First-principles data

- K₂Te₇ [R3̄, rhombohedral]: Slack's formula on r2SCAN+rVV10's elastic constants κ_L (Slack, 300 K) 0.7 W/(m K)
- hexagonal CsCdBr₃: Slack's formula on r2SCAN+rVV10's elastic constants κ_L (Slack, 300 K) 0.2 W/(m K); vs lab value: thermal conductivity = 0.3 W/(m K) (hexagonal, 298 K)
- ZnAuF₅ [P1̄, triclinic]: Slack's formula on r2SCAN's elastic constants κ_L (Slack, 300 K) 1.6 W/(m K)